With SevenNet-0 (machine-learned potential), we obtain for KGdS$_{2}$ [R$\bar{3}$m] a unit-cell volume (hexagonal axes) of 322.7 Å³, a number of atoms in the cell of 12 and a volume per atom of 26.89 Å³.
With r2SCAN, we obtain for AcBeGa [P6$_{3}$/mmc] a unit cell volume of 143.6 Å³ and a number of formula units Z of 2.
Calculations on cubic SrF$_{2}$ [Fm$\bar{3}$m] with r2SCAN yield a unit cell volume (12 atoms) of 194.8 Å³.
With PET-MAD-S 1.6 (machine-learned potential), we obtain for Si$_{4}$C$_{3}$Ge [Pm] a cell volume of 99.70 Å³ and a number of formula units Z of 1.
With r2SCAN, we obtain for GaTeI [P3m1] a volume of the unit cell of 109.4 Å³ and a number of atoms in the cell of 3.
With SevenNet-0 (machine-learned potential), we obtain for ScAlGeSe [I$\bar{4}$m2] a unit cell volume of 321.0 Å³ and a number of atoms in the cell of 16.
With r2SCAN+rVV10, we obtain for InGaSn$_{2}$S$_{5}$ [Cmc2$_{1}$] a unit-cell volume (36 atoms) of 822.2 Å³.
Calculations on TaNb$_{2}$Ru$_{9}$ [P4/mmm] with PBE yield a unit cell volume (Z = 1) of 177.1 Å³.